DFT results

When Ag₆PtF₁₂ [R3̄] is calculated with HSE06, the size of the largest magnetic moment inside any silver atomic sphere is 0.22 μ_B.
When Ge₂As₃P [Cm] (temperature: 300) is calculated with Boltzmann equation in PET-MAD, on a structure that the potential relaxed and DFT didn't, the orientationally averaged κ_ph at T = 300 K from the BTE with MLIP force constants is 9.87 W/(m·K), the highest principal lattice thermal conductivity at 300 K from the Peierls–Boltzmann equation with a machine-learned force field is 14.55 W/(m·K), the smallest eigenvalue of κ_lat (ML potential, phonon BTE, T = 300 K) is 1.46 W/(m·K), the MLIP-based Boltzmann-transport lattice thermal conductivity anisotropy (highest/lowest direction) at 300 K is 9.96, the average isotopically pure lattice thermal conductivity at 300 K (BTE, machine-learning potential) is 10.01 W/(m·K) and the mean relative phonon linewidth at 300 K (BTE, machine-learning potential) is 0.87 %.